First-principles data

Calculations on the monoclinic Zn₂Sn₂SbAs₃ (100) surface in C2 (top layer a half-occupied layer of As, then ZnSn) with r2SCAN+rVV10 yield a surface energy σ of 0.86 J m⁻². Calculations on monoclinic Sn₃Ge₂Si₇ in Cm (+1.2% uniaxial strain along [001]) with GFN1-xTB (tight binding) yield a volume of 24.3 Å³ per atom. With r2SCAN meta-GGA, we obtain for tetragonal Y₂TiRh₄As₃ in P4̄m2 an yttrium 4d occupation number per atom of 2.1, an occupied Y 4d band center relative to the Fermi level of -2.74 eV, a titanium 3d occupation number per atom of 2.8, an occupied Ti 3d band center relative to the Fermi level of -2.26 eV, a rhodium 4d occupation number per atom of 8.3 and an occupied Rh 4d band center relative to the Fermi level of -3.03 eV. With r2SCAN meta-GGA, we obtain for orthorhombic Sr₂MgIr₂ in Immm a local magnetic moment on Ir of 0.33 μ_B. Calculations on orthorhombic Pd₄SiP in Pnma with r2SCAN meta-GGA yield a palladium 4d occupation number per atom of 9.2, an occupied Pd 4d band center relative to the Fermi level of -3.95 eV, a silicon 3p occupation number per atom of 2.8, an occupied Si 3p band center relative to the Fermi level of -4.98 eV, a phosphorus 3p occupation number per atom of 3.5 and an occupied P 3p band center relative to the Fermi level of -5.00 eV. Calculations on orthorhombic K₂Nd(NO₃)₅·2H₂O in Fdd2 with r2SCAN meta-GGA yield an average Bader volume per K atom of 20.4 Å3, an average Bader volume per Nd atom of 15.5 Å3, an average Bader volume per N atom of 5.8 Å3, an average Bader volume per H atom of 1.9 Å3 and an average Bader volume per O atom of 15.4 Å3. Calculations on orthorhombic CaMgAu₆ in Pmm2 with r2SCAN meta-GGA yield a Ca 3d partial density of states at the Fermi level per eV per Ca atom of 0.30 and an Au 5d partial density of states at the Fermi level per eV per Au atom of 0.061. With r2SCAN meta-GGA, we obtain for orthorhombic LaNiIn₄ in Cmcm a magnetization M of 0.00 Bohr magnetons per atom.